DFT results

At the rVV10 level, alpha-magnesium bismuthide (P3̄m1, trigonal) shows a volume of the conventional unit cell of 145.2 Å³ and a number of formula units Z of 1.